Calculated properties

CuPt2S4 (copper platinum sulfide) [No. 10], (10-1)-oriented surface, S termination above Pt2S2 by r²SCAN -> work function 5.75 eV
Mo2VSe5Te, Al substituting for Mo (next to 4 Se and 2 Te) in a sheet, 1 in 6 by r²SCAN (remark: doubtful) -> work function 5.38 eV
HfTaP2 (hafnium tantalum phosphide) [No. 194], (10-14)-oriented surface by r²SCAN -> work function 4.20 eV
Mo-Co compound MoCo [No. 11], (11-2)-oriented surface by r²SCAN -> work function 4.52 eV
La3Pd5Si (lanthanum palladium silicide) [No. 74], (101)-oriented surface, La termination above La2Pd2 by r²SCAN -> work function 2.55 eV
ordered Fe3Ge0.5Si0.5 [No. 123], (101)-oriented surface, half a layer of Fe termination above GeSi, 2 Fe and 2 Fe by r²SCAN -> work function 4.21 eV
Ti-Ta compound Ti3Ta [No. 44], (100)-oriented surface, 7.0 Å film by r2SCAN+D3(BJ)-ATM+SOC -> work function 3.33 eV
inverse perovskite La3InO, (111)-oriented surface by r²SCAN -> work function 3.16 eV
Zr6ReOs2 [I4/mcm], (102) surface by r²SCAN -> work function 3.76 eV
CoB (cobalt boride) [No. 62], (211)-oriented surface, no spin by r²SCAN -> work function 5.09 eV
Ti-In-Sn compound Ti5In2Sn [No. 139], (001)-oriented surface, 2 In termination above 2 Ti by r²SCAN -> work function 4.46 eV
Cu2HgSnSeS3 [No. 8], (110)-oriented surface, Hg termination above Se by r²SCAN -> work function 5.46 eV
LiYbAs (lithium ytterbium arsenide) [No. 62], (100)-oriented surface, Yb termination above Li by r²SCAN -> work function 2.54 eV
Yb-Cu-Al compound YbCu2Al [No. 194], (10-13)-oriented surface by r²SCAN -> work function 3.59 eV
Zr2N (zirconium nitride) [No. 136], (201)-oriented surface by GGA-PBEsol -> work function 3.05 eV
NiSi (nickel silicide) [No. 59], (110)-oriented surface, NiSi termination above NiSi by r²SCAN -> work function 4.77 eV; vs experimental value: NiSi (Pnma): work function = 4.82 eV